DFT results

[r²SCAN] La12Ga5Al (Immm): mean spins within spheres (Al) = 0.05 μB